Computed values

Within r²SCAN, UFeGeN in P4/nmm is found to have an intraband plasma frequency of 2.74 eV, a r.m.s. Fermi speed of 2.38 ×10⁵ m/s, a product of resistivity and mean free path of 16.8 ×10⁻¹⁶ Ω m², a min. plasma freq. of 2.19 eV, a maximum plasma frequency of 2.98 eV and a figure of merit ρλ along the optimal transport axis of 14.6 ×10⁻¹⁶ Ω m².

Within r²SCAN, Mg2Pd3Pt4 in C2/m is found to have an intraband plasma frequency of 3.36 eV, a r.m.s. Fermi speed of 3.04 ×10⁵ m/s, a product of resistivity and mean free path of 15.7 ×10⁻¹⁶ Ω m², a min. plasma freq. of 2.98 eV, a maximum plasma frequency of 3.98 eV and a figure of merit ρλ along the optimal transport axis of 12.0 ×10⁻¹⁶ Ω m².

Within r²SCAN, Fe₄Rh in R-3m is found to have an intraband plasma frequency of 5.44 eV, a r.m.s. Fermi speed of 6.07 ×10⁵ m/s, a product of resistivity and mean free path of 12.2 ×10⁻¹⁶ Ω m², a min. plasma freq. of 5.37 eV, a maximum plasma frequency of 5.47 eV and a figure of merit ρλ along the optimal transport axis of 11.8 ×10⁻¹⁶ Ω m².

LaPd2Zn2 in C2/m was studied in r²SCAN, where its intraband plasma frequency equals 4.67 eV, its r.m.s. Fermi speed equals 5.60 ×10⁵ m/s, its product of resistivity and mean free path equals 13.7 ×10⁻¹⁶ Ω m², its min. plasma freq. equals 3.77 eV, its maximum plasma frequency equals 5.25 eV and its figure of merit ρλ along the optimal transport axis equals 11.6 ×10⁻¹⁶ Ω m².

Within r²SCAN, Y₅Pt₂In₄ in Pbam is found to have an intraband plasma frequency of 2.99 eV, a r.m.s. Fermi speed of 3.86 ×10⁵ m/s, a product of resistivity and mean free path of 23.8 ×10⁻¹⁶ Ω m², a min. plasma freq. of 1.77 eV, a maximum plasma frequency of 4.25 eV and a figure of merit ρλ along the optimal transport axis of 13.8 ×10⁻¹⁶ Ω m².

Within r²SCAN, CaScZrPt₂ in I-4m2 is found to have an intraband plasma frequency of 3.12 eV, a r.m.s. Fermi speed of 3.33 ×10⁵ m/s, a product of resistivity and mean free path of 18.0 ×10⁻¹⁶ Ω m², a min. plasma freq. of 3.04 eV, a maximum plasma frequency of 3.28 eV and a figure of merit ρλ along the optimal transport axis of 16.3 ×10⁻¹⁶ Ω m².

Sc3Co in P212121 was studied in r²SCAN, where its intraband plasma frequency equals 1.04 eV, its r.m.s. Fermi speed equals 0.96 ×10⁵ m/s, its product of resistivity and mean free path equals 49.0 ×10⁻¹⁶ Ω m², its min. plasma freq. equals 1.00 eV, its maximum plasma frequency equals 1.06 eV and its figure of merit ρλ along the optimal transport axis equals 43.2 ×10⁻¹⁶ Ω m².

Within r²SCAN, Rb2LaF6 in P-62m is found to have an intraband plasma frequency of 0.63 eV, a r.m.s. Fermi speed of 0.48 ×10⁵ m/s, a product of resistivity and mean free path of 65.4 ×10⁻¹⁶ Ω m², a min. plasma freq. of 0.42 eV, a maximum plasma frequency of 0.91 eV and a figure of merit ρλ along the optimal transport axis of 34.8 ×10⁻¹⁶ Ω m².